Formula  Symmetry  Functional  Static dielectric constant
BaTlO6I  P312  GGA-PBEsol  12.5